manganese aluminum boride MAB phase by DFT (PBE) -> unit cell volume 90.63 Å³, number of atoms in the cell 10
cubic ZnO (zinc oxide) (space group F-43m) by r2SCAN meta-GGA -> unit-cell volume (Z = 4) 94.40 Å³, volume per atom 11.80 Å³
YCu4P2 (space group P42/mnm) by r2SCAN meta-GGA -> volume of the unit cell (Z = 2) 196.4 Å³
tetragonal PbO (lead(II) oxide) (space group P4/ncc) by r2SCAN meta-GGA -> unit cell volume (Z = 20) 1011 Å³
Rb2MnV2O6Cl2 (space group Cm) by r2SCAN+U -> cell volume V (26 atoms) 494.0 Å³, volume per atom 19.00 Å³
rhombohedral PdIn2SnO6 (space group R3) by HSE06 hybrid DFT -> unit cell volume (hexagonal axes) 375.7 Å³, number of atoms in the cell 30
TaBr2F2 (space group P21/c) by r2SCAN+rVV10 -> unit cell volume (10 atoms) 222.9 Å³
tetragonal ThCu2Si2 (space group I4/mmm) by r2SCAN meta-GGA -> cell volume V (Z = 2) 165.3 Å³
orthorhombic Nb2O5 (niobium(V) oxide) (space group Cmmm) by DFT (PBEsol) -> unit cell volume 192.3 Å³, number of formula units Z 2
orthorhombic HfTiSiGe (space group Pmmm) by DFT (PBEsol) -> cell volume V 65.36 Å³, number of formula units Z 1
RTP (rubidium titanyl phosphate) by r2SCAN+rVV10 -> volume of the unit cell 882.6 Å³, number of atoms in the cell 64, volume per atom 13.79 Å³
tetragonal Y2O2Se (yttrium oxyselenide) (space group I4/mmm) by MACE-MPA-0 (machine-learned potential) -> unit-cell volume 179.3 Å³, number of formula units Z 2, volume per atom 17.93 Å³
cubic ScNbRu4 (space group F-43m) by r2SCAN+rVV10 -> unit cell volume (Z = 4) 374.6 Å³
Rb4Au3Br (space group Im-3m) by r2SCAN meta-GGA -> unit cell volume 561.0 Å³, number of formula units Z 2, volume per atom 35.06 Å³
monoclinic Fe2Al3Ga (space group C2) by AM05 -> unit cell volume (12 atoms) 150.3 Å³, volume per atom 12.52 Å³
CoGa2SSe3 (space group P1) by PET-OMat-S+D3(BJ) (machine-learned potential) (remark: not the ground state) -> cell volume 158.1 Å³, number of formula units Z 1, volume per atom 22.58 Å³
tetragonal Ru2HgSi (space group P4/mmm) by PET-OMat-S (machine-learned potential) -> volume of the conventional unit cell (Z = 1) 60.32 Å³, volume per atom 15.08 Å³
monoclinic MgCu2TiO4 (space group C2/m) by MACE-MPA-0 (machine-learned potential) -> unit-cell volume 186.7 Å³, number of atoms in the cell 16
tetragonal Au2CdGeTe4 (space group I-42m) by HSE06 hybrid DFT -> cell volume V (16 atoms) 505.6 Å³
rhombohedral Au2SnSb (space group R3m) by DFT (PBEsol) -> volume of the conventional unit cell (hexagonal axes) 277.1 Å³, number of formula units Z 3, volume per atom 23.09 Å³
rhombohedral KTiS2 (space group R3m) by PET-OMAD-S (machine-learned potential) -> unit cell volume (hexagonal axes) 237.3 Å³, number of formula units Z 3, volume per atom 19.77 Å³
trigonal Sc3LuO6 (space group P3m1) by r2SCAN meta-GGA -> cell volume V 114.2 Å³, number of atoms in the cell 10
rhombohedral Ga5As2Sb3 (space group R3m) by PET-OMAD-S (machine-learned potential) -> unit cell volume (hexagonal axes, 30 atoms) 784.9 Å³
orthorhombic HfSnO4 (space group Cmmm) by DFT-LDA -> unit-cell volume 143.9 Å³, number of formula units Z 2